1. orthorhombic Ge1 O8 Sn3 (space group Immm, orthorhombic): evGW0 from r2SCAN lowest direct quasiparticle bandgap at the evGW₀ level 3.56 eV
2. trigonal O6 Pd1 Sr1 W1 (space group P312, trigonal): r²SCAN hull distance 86 meV/atom, E_coh 5.42 eV atom⁻¹, calculated density 6.25 g/cm3, energy of formation including the spin-orbit interaction -1.987 eV atom⁻¹
3. HfZr6Al (space group P4/mmm): r²SCAN EFG tensor eigenvalue V_zz for Hf 1.81 ×10²¹ V/m², (V_xx − V_yy)/V_zz at the Hf site 0.00, magnitude of e²qQ/h at the Hf site 147 MHz, highest nuclear quadrupole resonance frequency of hafnium 31.6 MHz, EFG tensor eigenvalue V_zz for Al -0.83 ×10²¹ V/m², (V_xx − V_yy)/V_zz at the Al site 0.00
4. tetragonal Ge1 S2 Sc4 Si1 (space group I-4m2, tetragonal), on the lattice of Y4SiGeS2: r²SCAN avg. NN distance r_NN 2.820 angstrom, mean bond length between the Sc site and its 6 nearest neighbours 2.860 angstrom
5. monoclinic Hf4 In5 Rh2 (space group P2/m, monoclinic): r²SCAN average net Bader charge per Hf atom 1.43 e, average net Bader charge per Rh atom -1.65 e, average net Bader charge per In atom -0.48 e
6. Y2IrPdSi4 (space group Amm2): r²SCAN compression modulus 133 GPa
7. tetragonal F4 Pt1 Rb2 (space group P4/mmm, tetragonal): r²SCAN formation energy from the elements -2.3 eV atom⁻¹
8. tetragonal La2 O4 Pd1 (space group P4/ncc, tetragonal), at 300 K: r²SCAN median heat-carrier MFP 72 nm, median v_g of heat-carrying phonons 2.4 km/s, median relaxation time of heat-carrying phonons 27 ps
9. LaGeSbO6 (space group P312), at 300 K: r²SCAN phonon frequency below which 50% of the heat is carried 72 1/cm, phonon frequency below which 90% of the heat is carried 229 1/cm
10. Na8Sn4O11 (space group P1): r²SCAN formation energy from the elements -1.8 eV atom⁻¹
11. tetragonal Hf4 Sc1 Zr4 (space group I4/mmm, tetragonal): r²SCAN magnitude of e²qQ/h at the Hf site 23.5 MHz, highest nuclear quadrupole resonance frequency of hafnium 4.66 MHz, EFG tensor eigenvalue V_zz for Zr -2.01 ×10²¹ V/m², (V_xx − V_yy)/V_zz at the Zr site 0.55, magnitude of e²qQ/h at the Zr site 8.57 MHz, highest nuclear quadrupole resonance frequency of zirconium 2.44 MHz
12. monoclinic Cs2 F12 Mg3 V1 (space group C2/m, monoclinic): r2SCAN+U V–F nearest-neighbor distance 1.84 angstrom, Mg–F nearest-neighbor distance 1.94 angstrom, Cs–F nearest-neighbor distance 3.04 angstrom
13. BaHfS3 (space group R-3): r²SCAN calculated density 5.08 g/cm3, energy relative to competing phases 72 meV/atom, E_coh 5.52 eV atom⁻¹
14. monoclinic Cu3 Ir1 La6 O16 Sr2 (space group C2/m, monoclinic): r2SCAN+U magnetic polarization J 0.060 T
15. ZrGeO4 (space group I41/a), interstitial O: r2SCAN with HSE06 band edges zero-phonon line for electron capture in charge state +1 4.67 eV, reorganization energy for electron capture by the q = +1 defect 1.02 eV, average phonon energy for electron capture in charge state +1 66 meV, lower bound on the electron–phonon coupling strength (Huang–Rhys S) for electron capture at defect charge +1 15.5, classical CC-diagram barrier to nonradiative electron trapping by a defect of charge +1 3.24 eV, vertical emission energy for radiative electron capture by the +1 state 3.65 eV
16. triclinic C16H15NO (space group P1, triclinic): r2SCAN+rVV10 elastic constant C24 1.1 GPa, elastic constant C25 -1.3 GPa, elastic constant C26 -1.1 GPa, elastic constant C34 0.3 GPa, elastic constant C35 -0.6 GPa, elastic constant C36 0.2 GPa
17. rhombohedral Co1 Ru7 (space group R-3m, rhombohedral): SevenNet-0 (machine-learned potential) V/N 13 Å3/atom
18. tetragonal Sb3 Sc2 Zr1 (space group I4/mmm, tetragonal): r2SCAN+rVV10 (remark: metallic, and in good metals electrons carry most of the heat) bulk-to-shear modulus ratio 1.77, longitudinal wave speed c_L 4.86 km/s, transverse speed of sound 2.75 km/s, average elastic wave velocity v_m 3.06 km/s, characteristic Debye temperature Θ 312 K, κ_L,min 0.68 W m⁻¹ K⁻¹
19. RbMn4S8 (space group R-3m): r²SCAN V/N 25 Å3/atom
20. rhombohedral Cd1 La1 P1 Se1 (space group R-3m, rhombohedral): GGA-PBEsol elastic stiffness c33 15.51 GPa, elastic stiffness c44 18.71 GPa, ν_H 0.284, aggregate compressional wave velocity V_P 2.764 km/s, polycrystalline shear wave velocity 1.518 km/s, Debye temperature Θ_D from the average sound velocity 169.6 K
21. hexagonal Ga1 Y1 Zn2 (space group P6_3/mmc, hexagonal): r²SCAN imaginary part of the interband dielectric function at 3 eV 17, imaginary part of the interband dielectric function at 5 eV 6.3
22. monoclinic F11 Na1 Zn1 Zr2 (space group C2/m, monoclinic): r²SCAN (remark: has imaginary modes) high-frequency dielectric constant 2.22, refractive index (RI) 1.49, birefringence Δn 0.018, optical reflectivity at photon energies below E_g 0.039, α_e 14.7 Å³ per formula unit, highest polar longitudinal optical phonon frequency 676 1/cm
23. tetragonal In2 S1 Se2 (space group I4_1md, tetragonal), Ho_In defect: HSE (remark: 4f levels left out) (0/2-) CTL above the VBM 2.21 eV, (0/2-) CTL below the CBM 0.14 eV
24. monoclinic N4 Sr2 Th1 Zr1 (space group P2/m, monoclinic): r²SCAN energy spacing of the two uppermost valence bands 0.26 eV